Simulation summary

## triclinic Ga3Hf4N4Cl4 (P-1)
r2SCAN+rVV10 results
magnetic moment: 0.00 μB per formula unit